Computed values

AlB7P6As2 (P3m1); r²SCAN; volume of the unit cell: 207.5 Å³; number of formula units Z: 1
Rb₇Th₂Se₈ (P1̄); r²SCAN; volume of the unit cell: 1328 Å³; number of formula units Z: 2
TiAl₂ (Pmmn); optB88-vdW; volume of the unit cell (Z = 2): 100.1 Å³
TiPtZn (Cmcm); rMS-RPBEl; volume of the unit cell: 184.5 Å³; number of formula units Z: 4
NiAu₂Zn₃ (P4/mmm); SG4; volume of the unit cell: 84.33 Å³; number of formula units Z: 1
CaTiFe₄P₄ (P4/mmm); r2SCAN+rVV10; volume of the unit cell: 128.4 Å³; number of atoms in the cell: 10
MnCa₄S₅ (P6̄m2); PBE; volume of the unit cell: 538.0 Å³; number of formula units Z: 2
CdHgZn₂Te₂Se₂ (Pm); GAM; volume of the unit cell (8 atoms): 253.9 Å³